formula; space group; method; net moment [μB/formula unit]
MgCoFe4O8; R3m, rhombohedral; r²SCAN+U; 7.0